Compound	Symmetry	Method	Result
Se1 Te3 Ti2	P2_1/m, #11	rev-vdW-DF2	cell volume 309.3 Å³; number of formula units Z 2
Hf1 Mo1 Ta1 W1	Pm, #6	DFT-LDA	cell volume (4 atoms) 66.98 Å³
La1 Mg2 Sn2 Zn2	R-3m, #166	DFT (r2SCAN)	cell volume (hexagonal axes) 480.3 Å³; number of formula units Z 3
Pb2InTe2Br	Immm	r2SCAN+rVV10	cell volume (Z = 2) 411.7 Å³; volume per atom 34.31 Å³